Calculated properties

We ran r2SCAN+rVV10 with HSE06 band edges on a H vacancy in C$_{7}$H$_{6}$N$_{4}$Zn (#15) (Wyckoff position 8f (0.01, 0.24, 0.88)) and found that its emission width at 300 K (electron capture at charge +1) is 0.49 eV.
When KAg$_{2}$SbS$_{4}$ (#121) is calculated with r2SCAN with spin–orbit coupling (remark: The undoped crystal's own electrons and holes change the coefficient by 10 μV/K or more up to 10¹⁹ per cm³ at 900 K, and the second set's often at heavier doping and lower temperature too. Those values hang on the gap, and on giving electrons and holes the same relaxation time. r2SCAN usually makes a gap too narrow. HSE06 gives these bands a gap of 1.28 eV), the undoped conductivity over relaxation time (300 K) is 6.4e-06 ×10¹⁸ per Ω m s, the undoped conductivity over relaxation time (600 K) is 0.0069 ×10¹⁸ per Ω m s and the undoped conductivity over relaxation time (900 K) is 0.091 ×10¹⁸ per Ω m s.